Within r2SCAN meta-GGA, Sc2Mn3 in Cmce is found to have a K0 of 57 GPa.
Within r2SCAN meta-GGA, WAlSi in Fdd2 is found to have a K0 of 205 GPa.
C18H14F4I2N2S2 in P-1 was studied in r2SCAN+rVV10, where its K0 equals 10 GPa.
CdSe2O5 in C2/c was studied in r2SCAN+rVV10, where its K0 equals 44 GPa.
Within HSE06 hybrid DFT, WRh3 in Pm-3m is found to have a K0 of 327 GPa.
Zr6CuZn in Pm-3 was studied in r2SCAN meta-GGA, where its K0 equals 102 GPa.
Within r2SCAN meta-GGA, Mn3Ni in P63/mmc is found to have a K0 of 113 GPa.
Within DFT (PBEsol), CaAuZn2 in Cmcm is found to have a K0 of 73 GPa.
Within r2SCAN+rVV10, SbSe2 in C2/m is found to have a K0 of 29 GPa.
Within r2SCAN meta-GGA, Nb2VPt in P42/mmc is found to have a K0 of 201 GPa.
Within PET-OMat-S (machine-learned potential), ScVNO in P4/mmm is found to have a K0 of 186 GPa.
Within r2SCAN meta-GGA, Ba2Ca3Al3Ge4 in P-62m is found to have a K0 of 43 GPa.
LaCo12B6 in R-3m was studied in r2SCAN meta-GGA, where its K0 equals 210 GPa.
Sc5SiS4 in I4/m was studied in r2SCAN+rVV10, where its K0 equals 101 GPa.
Ni3Pt2 in I4/mmm was studied in r2SCAN meta-GGA, where its K0 equals 230 GPa.
In experiments on Pb5Ge3O11 (P3), the bulk modulus is 39.51 GPa (trigonal, single crystal, 298 K, Hill average of single-crystal constants, adiabatic, ultrasonic pulse). Pb5Ge3O11 in P3 was studied in r2SCAN meta-GGA, where its K0 equals 38 GPa.